First-principles data

With SCAN+rVV10, we obtain for ZrNbAl2Ga2 (Imm2, #44) a volume of 16.1 Å³/atom.

Calculations on Ni2PdGa (P4/mmm, #123) with r2SCAN yield an electrons per atom (filled shells, Ni 3d) of 8.8, a band centre from the Fermi level (filled shells, Ni 3d) of -1.71 eV, an electrons per atom (filled shells, Pd 4d) of 9.3, a band centre from the Fermi level (filled shells, Pd 4d) of -3.74 eV, an electrons per atom (filled shells, Ga 4s) of 1.3 and a band centre from the Fermi level (filled shells, Ga 4s) of -7.09 eV.